Task: estimate the DFT-r2SCAN result for delafossite cuprous aluminate (space group R-3m, no. 166).
Answer: cell volume V (hexagonal axes, Z = 3) 118.8 Å³ and volume per atom 9.901 Å³

Q: What does SevenNet-0 (machine-learned potential) give for NiIn3 (space group P63/mmc, no. 194) (remark: doubtful: it relaxed to a cell whose proportions differ from the given one's by over 8%)?
A: The cell volume V is 191.3 Å³ and the number of formula units Z is 2.